Crystal; Symmetry; Functional; Remark; Result
tetragonal Ti3Co4Ga; P4/mmm, #123; DFT (r2SCAN); -; "weighted surface energy of the Wulff shape 2.36 J m⁻²; flatness of the equilibrium crystal shape 1.04; elongation of the Wulff polyhedron 1; sphericity Ψ of the equilibrium particle shape 0.94; ΔEf (5 nm particle) -0.194 eV/atom"
tetragonal Hg3Te2S; P-4m2, #115; r²SCAN+rVV10; with most of the surface rearranged; "weighted surface energy of the Wulff shape 0.25 J m⁻²; largest {hkl} Wulff area fraction 41 %; flatness of the equilibrium crystal shape 1; elongation of the Wulff polyhedron 1; sphericity Ψ of the equilibrium particle shape 0.91; ΔEf (5 nm particle) -0.092 eV/atom"
monoclinic Li2Al2TiSi3O12; P21, #4; DFT (r2SCAN); -; "weighted surface energy of the Wulff shape 0.37 J m⁻²; largest {hkl} Wulff area fraction 83 %; flatness of the equilibrium crystal shape 8.6"
trigonal Ti6O7; P3121, #152; DFT (r2SCAN); -; "weighted surface energy of the Wulff shape 1.38 J m⁻²; flatness of the equilibrium crystal shape 1.19; elongation of the Wulff polyhedron 1; sphericity Ψ of the equilibrium particle shape 0.88; ΔEf (5 nm particle) -2.780 eV/atom"